r2SCAN+rVV10 run on Cu2GeSeTe2 (space group Cmc2_1) finished: CIE 1976 lightness = 65, CIELAB red-green coordinate a* = 3, CIELAB b* = 3, chroma C* = 4
r2SCAN meta-GGA run on Y7Ru2Se2 (yttrium ruthenium selenide) (space group Imm2) finished: mean Bader atomic volume of yttrium = 19.2 Å³, mean Bader atomic volume of ruthenium = 37.7 Å³, mean Bader atomic volume of selenium = 32.5 Å³
r2SCAN+rVV10 run on Cl4F2TaTl2 (space group C2/m) finished: Tl-site Vzz = -3.88 ×10²¹ V/m², ηQ(Tl) = 0.10, Ta-site Vzz = -22.3 ×10²¹ V/m², ηQ(Ta) = 0.03, Ta quadrupolar coupling constant CQ (absolute value) = 1706 MHz, highest ν_NQR(Ta) = 366 MHz
GGA-PBEsol run on ordered Ga0.2Al0.8As (space group I-4m2), uniaxial strain ∥ [110]: +2% finished: theoretical Eg = 1.24 eV
DFT-LDA run on Co3Ir2Si5 (cobalt iridium silicide) (space group C2/m) finished: theoretical Eg = 0.00 eV
PBEsol+DMFT at 600 K with a fixed double counting run on CoPd5Si3 (cobalt palladium silicide) (space group Amm2), double counting: fixed, bands: pbesol, kelvin: 600 finished: magnetic-ion character at the poorer band edge in DMFT, set to 0 if gapless or if a wide band determines the gap = 0.00 %
GGA-PBEsol run on RbPrS2 (rubidium praseodymium sulfide) (space group R-3m), +1.5% biaxial strain parallel to (0001) (remark: doubtful: the cell may not be fully relaxed) finished: strain energy per atom = 3.474 meV atom⁻¹, average of the two in-plane principal stresses (tension taken as positive) = 1.310 GPa
r2SCAN+rVV10 run on GeK2Sb2 (space group Ibam) finished: volume per atom = 36.4 Å3/atom
r2SCAN+rVV10 run on LaSmNBr3 (space group C2/m) finished: volume per atom = 27.7 Å3/atom
r2SCAN meta-GGA run on intermetallic CaAuSn (space group Imm2), 119Sn Mössbauer parameters finished: δ(Sn) relative to CaSnO3 or SnO2 = 1.85 mm/s, Mössbauer quadrupole splitting of tin = -1.15 mm/s, Sn-site Vzz = 13.9 ×10²¹ V/m², ηQ(Sn) = 0.02
HSE06 with r2SCAN's spin-orbit shift run on Mo0.5W0.5Te2 on PtTeS (remark: unreliable, as it has next to no gap) finished: theoretical Eg(bottom layer) = 1.230 eV, theoretical Eg(top layer) = 1.286 eV
r2SCAN meta-GGA run on Mg3Rh4Zn (space group R-3m) finished: bulk modulus = 142 GPa
r2SCAN meta-GGA run on Al3In9P2Sb10 (space group Cm) finished: mean separation ⟨d⟩ between indium and its 4 closest neighbors = 2.788 Å, mean separation ⟨d⟩ between aluminum and its 4 closest neighbors = 2.640 Å
HSE06 hybrid DFT run on (110)-oriented chalcopyrite GeMgP2 surface, outermost layer P, subsurface MgGe, from the bulk band edges finished: surface EA = 3.66 eV
r2SCAN + spin-orbit coupling run on intermetallic ScHf2TaCo8 (space group R3m) finished: MAE per unit volume = -0.73 MJ/m³, magnetic anisotropy ΔE = -0.091 meV per magnetic atom, spin-only saturation magnetization μ₀M_s = 0.61 T
r2SCAN meta-GGA run on intermetallic TiCu2 (space group I4/mmm) finished: theoretical Eg = 0.00 eV